crystal  symmetry  system  method  remark  result
hexagonal lanthanum sesquioxide  -  vacancy–Y defect pair (V$_{La}$–Y$_{La}$)  r²SCAN  the host may rearrange around Y_La–v_La(-1)  metastable double acceptor level (-/2-) above E$_{v}$ 1.25 eV
zinc-blende InP  F-43m  S on P's site next to Sn on In's site  r²SCAN  -  metastable double donor level (2+/+) above E$_{v}$ 0.83 eV; metastable donor level (+/0) above E$_{v}$ 0.87 eV
baddeleyite-type hafnium(IV) oxide  -  Ta–Ca defect pair (Ta$_{Hf}$–Ca$_{Hf}$)  HSE  -  metastable acceptor level (0/-) above E$_{v}$ 0.69 eV; metastable acceptor level (0/-) below E$_{c}$ 4.99 eV
CuAu-I ordered In$_{0.5}$Ga$_{0.5}$As  -  vacancy–S defect pair (V$_{As}$–S$_{As}$), ordered alloy phase  HSE  -  metastable donor level (+/0) above E$_{v}$ 0.50 eV; metastable donor level (+/0) below E$_{c}$ 0.13 eV
alpha-aluminum(III) oxide  -  Ga–C defect pair (Ga$_{Al}$–C$_{Al}$)  r²SCAN  C_Al–Ga_Al(-1) has rearranged away from the named sites  metastable acceptor level (0/-) above E$_{v}$ 4.02 eV; metastable double acceptor level (-/2-) above E$_{v}$ 5.44 eV
beta-trisilicon tetranitride  -  O–vacancy defect pair (O$_{i}$–V$_{Si}$)  r²SCAN  v_Si–O_i(+2) can rearrange into a lower defect; v_Si–O_i can rearrange into a lower defect  metastable double donor level (2+/+) above E$_{v}$ 0.31 eV
anatase titanium(IV) oxide  No. 141  Y–Mg defect pair (Y$_{Ti}$–Mg$_{Ti}$)  HSE  -  metastable double acceptor level (-/2-) above E$_{v}$ 1.80 eV; metastable double acceptor level (-/2-) below E$_{c}$ 1.85 eV; metastable triple acceptor level (2-/3-) above E$_{v}$ 1.11 eV; metastable triple acceptor level (2-/3-) below E$_{c}$ 2.54 eV
beta-gallium sesquioxide  No. 12  vacancy–Ge defect pair (V$_{Ga}$–Ge$_{Ga}$)  HSE  -  metastable acceptor level (0/-) above E$_{v}$ 1.62 eV; metastable acceptor level (0/-) below E$_{c}$ 2.56 eV; metastable double acceptor level (-/2-) above E$_{v}$ 1.55 eV; metastable double acceptor level (-/2-) below E$_{c}$ 2.63 eV
ZnTe  F-43m  N on Te's site next to N on Te's site  HSE  the host may rearrange around N_Te–N_Te(+2)  metastable double donor level (2+/+) above E$_{v}$ 1.45 eV; metastable double donor level (2+/+) below E$_{c}$ 0.79 eV
hafnon (hafnium(IV) silicate)  -  oxygen divacancy (V$_{O}$–V$_{O}$)  r²SCAN  -  metastable transition level (4+/3+) above E$_{v}$ 3.44 eV; metastable triple donor level (3+/2+) above E$_{v}$ 1.35 eV; metastable acceptor level (0/-) above E$_{v}$ 5.28 eV; metastable double acceptor level (-/2-) above E$_{v}$ 5.23 eV
m-zirconium(IV) oxide  -  N–Ga defect pair (N$_{O}$–Ga$_{Zr}$)  HSE  Ga_Zr–N_O(+6) may not be converged  metastable transition level (6+/5+) above E$_{v}$ 0.94 eV; metastable transition level (6+/5+) below E$_{c}$ 4.27 eV
wurtzite ZnO  P63mc  Li on Zn's site next to a vacancy of O  r²SCAN  -  metastable donor level (+/0) above E$_{v}$ 1.47 eV; metastable acceptor level (0/-) above E$_{v}$ 0.99 eV
GaN (gallium mononitride)  -  H–Al defect pair (H$_{i}$–Al$_{Ga}$)  r²SCAN  -  metastable acceptor level (0/-) above E$_{v}$ 1.38 eV
rutile germanium(IV) oxide  No. 136  vacancy–Si defect pair (V$_{Ge}$–Si$_{Ge}$)  r²SCAN  Si_Ge–v_Ge can rearrange into a lower defect  metastable double acceptor level (-/2-) above E$_{v}$ 0.54 eV
bixbyite scandium sesquioxide  -  vacancy–F defect pair (V$_{Sc}$–F$_{O}$)  r²SCAN  the host may rearrange around F_O–v_Sc(+1)  metastable donor level (+/0) above E$_{v}$ 1.02 eV
rutile SnO2  P42/mnm  N on O's site next to Nb on Sn's site  HSE  -  metastable transition level (5+/4+) above E$_{v}$ 0.43 eV; metastable transition level (5+/4+) below E$_{c}$ 2.41 eV; metastable transition level (4+/3+) above E$_{v}$ 0.58 eV; metastable transition level (4+/3+) below E$_{c}$ 2.26 eV; metastable triple donor level (3+/2+) above E$_{v}$ 0.79 eV; metastable triple donor level (3+/2+) below E$_{c}$ 2.05 eV
zinc-blende GaP  F-43m  vacancy of Ga next to a vacancy of P  HSE  -  metastable acceptor level (0/-) above E$_{v}$ 1.18 eV; metastable acceptor level (0/-) below E$_{c}$ 1.05 eV; metastable double acceptor level (-/2-) above E$_{v}$ 0.81 eV; metastable double acceptor level (-/2-) below E$_{c}$ 1.43 eV
ordered Hf$_{0.5}$Zr$_{0.5}$O$_{2}$  No. 7  Mg–Ga defect pair (Mg$_{Hf}$–Ga$_{Hf}$), ordered alloy phase  r²SCAN  some electrons of Ga_Hf–Mg_Hf(-5) may be the host's own; Ga_Hf–Mg_Hf(-5) may not be converged; the host may rearrange around Ga_Hf–Mg_Hf(-5)  metastable transition level (4-/5-) above E$_{v}$ 4.63 eV
Si (elemental silicon)  -  Cl–Bi defect pair (Cl$_{i}$–Bi$_{Si}$)  HSE  Bi_Si–Cl_i(+2) is lower with its parts further apart  metastable double donor level (2+/+) above E$_{v}$ 0.70 eV; metastable double donor level (2+/+) below E$_{c}$ 0.45 eV
ZnSe (zinc monoselenide)  -  vacancy–Cl defect pair (V$_{Zn}$–Cl$_{Se}$)  HSE  the host may rearrange around Cl_Se–v_Zn(+1)  metastable donor level (+/0) above E$_{v}$ 0.34 eV; metastable donor level (+/0) below E$_{c}$ 2.07 eV
CdTe (cadmium(II) telluride)  -  tellurium divacancy (V$_{Te}$–V$_{Te}$)  HSE  -  metastable donor level (+/0) above E$_{v}$ 0.82 eV; metastable donor level (+/0) below E$_{c}$ 0.69 eV
α-quartz SiO2  P3221  Hf on Si's site next to a vacancy of Si  HSE  the host may rearrange around Hf_Si–v_Si(-1); Hf_Si–v_Si can rearrange into a lower defect  metastable double acceptor level (-/2-) above E$_{v}$ 5.95 eV; metastable double acceptor level (-/2-) below E$_{c}$ 1.83 eV
zinc-blende ZnS  F-43m  vacancy of S next to interstitial H  r²SCAN  -  metastable donor level (+/0) above E$_{v}$ 2.37 eV; metastable acceptor level (0/-) above E$_{v}$ 1.63 eV
bixbyite diindium trioxide  -  N–Mg defect pair (N$_{O}$–Mg$_{In}$)  HSE  -  metastable triple donor level (3+/2+) above E$_{v}$ 1.01 eV; metastable triple donor level (3+/2+) below E$_{c}$ 1.60 eV; metastable donor level (+/0) above E$_{v}$ 2.44 eV; metastable donor level (+/0) below E$_{c}$ 0.17 eV; metastable acceptor level (0/-) above E$_{v}$ 2.27 eV; metastable acceptor level (0/-) below E$_{c}$ 0.33 eV